DFT results

Crystal & Symmetry & Case & Theory & Calculated band-gap energy [eV] & lab value \\
\hline
zinc-blende CdTe & F-43m & +3% biaxial strain in the (001) plane, other dimensions held & PBE & 0.35 & unstrained CdTe (zincblende, F-43m): band gap 1.56 eV (300 K) \\
WOBr2Cl2 & C2/m & - & r2SCAN+D4 & 1.37 & - \\